Q: What does derived from AFQMC on cohesion (with the RPA's size correction) give for monoclinic Ge2MoO7 in C2?
A: The correlation contribution to the cohesive energy is 2.60 eV per atom.